## trigonal Mg$_4$Se$_3$Te (P3m1, No. 156)
DFT-PBEsol results
volume of the unit cell: 222.6 Å³
number of formula units Z: 1
volume per atom: 27.82 Å³

## hexagonal CaPd$_2$Al$_3$ intermetallic (P6/mmm, No. 191)
DFT-PBE results
cell volume: 328.1 Å³
number of atoms in the cell: 18

## beta-Al2TiO5 (Cmcm)
HSE06+D3 results
unit cell volume (Z = 4): 316.8 Å³

## hexagonal TaNbIr$_6$ intermetallic (P$\bar{6}$m2, No. 187)
SevenNet-0 (machine-learned potential) results
conventional cell volume: 121.5 Å³
number of formula units Z: 1

## Pb3CdSe2Te2 (R-3m)
DFT-PBEsol results
unit cell volume (hexagonal axes): 698.3 Å³
number of atoms in the cell: 24

## beta-indium(II) selenide
DFT (LDA) results
cell volume (Z = 4): 227.6 Å³

## tetragonal HgZn$_{11}$Ga$_2$Al$_2$S$_{16}$Cl$_4$ (P$\bar{4}$, No. 81)
r2SCAN+rVV10 results
unit cell volume: 758.2 Å³
number of formula units Z: 1
volume per atom: 21.06 Å³

## TiO2-II (Pbcn)
DFT-PBEsol results
unit cell volume (Z = 4): 122.0 Å³

## cubic Cr$_2$Ru intermetallic (Fd$\bar{3}$m, No. 227)
SCAN results
conventional cell volume: 284.6 Å³
number of formula units Z: 8

## La6MgIn (P4/mmm)
DFT-r2SCAN results
volume of the unit cell: 266.2 Å³
number of atoms in the cell: 8

## cubic AuAgMg$_2$ intermetallic (Fm$\bar{3}$m, No. 225)
MACE-MPA-0 (machine-learned potential) results
volume of the unit cell (16 atoms): 289.7 Å³

## Ni2GeSi (Pmm2)
DFT-PBE results
cell volume V: 50.26 Å³
number of formula units Z: 1

## D03 Mg$_3$Y
DFT-HSE06 results
cell volume: 390.9 Å³
number of formula units Z: 4

## tetragonal ZrSi$_4$Ge$_5$ (I$\bar{4}$m2, No. 119)
PET-OMAD-S (machine-learned potential) results
cell volume: 449.3 Å³
number of formula units Z: 2

## trigonal tin silicide (SnSi$_5$) (P3m1, No. 156)
GFN1-xTB (tight binding) results
cell volume V: 140.4 Å³
number of formula units Z: 1
volume per atom: 23.40 Å³

## tetragonal vanadium niobium tungsten carbide (VNbWC$_3$) (I4mm, No. 107)
DFT-r2SCAN results
unit cell volume (12 atoms): 123.6 Å³

## trigonal strontium zinc oxide (SrZn$_4$O$_5$) (P3m1, No. 156)
DFT-r2SCAN results
unit cell volume (Z = 2): 267.0 Å³

## orthorhombic BaSi2 (Pnma)
B3LYP results
cell volume: 742.8 Å³
number of atoms in the cell: 24

## Rb3KCu4O4 (Imm2)
MACE-MPA-0 (machine-learned potential) results
cell volume V: 572.2 Å³
number of formula units Z: 2
volume per atom: 23.84 Å³

## monoclinic Y$_3$NTe$_3$ (P2$_1$/c, No. 14)
DFT-r2SCAN results
volume of the conventional unit cell: 799.4 Å³
number of atoms in the cell: 28
volume per atom: 28.55 Å³

## triclinic yttrium bismuth gold oxide (YBi$_7$Au$_4$O$_{18}$) (P1, No. 1)
DFT-r2SCAN results
unit cell volume: 456.0 Å³
number of atoms in the cell: 30

## TiWC (P3m1)
PET-OMat-S (machine-learned potential) results
unit cell volume (Z = 1): 37.99 Å³

## orthorhombic TeO$_2$ (tellurium(IV) oxide) (Ima2, No. 46)
DFT-PBEsol results
cell volume V (24 atoms): 392.6 Å³
volume per atom: 16.36 Å³

## Zr2W3B3 (C2/m)
DFT-r2SCAN results
unit cell volume: 2114 Å³
number of formula units Z: 20